{"compound": "BaTh2Pd3P3", "space_group": "P-6m2", "method": "r2SCAN, from the Fermi surface", "average unscreened plasma frequency [eV]": 1.98}
{"compound": "SnPb3Te4", "space_group": "Pm-3m, No. 221", "method": "WC", "atomic volume [Å³ per atom]": 33.3}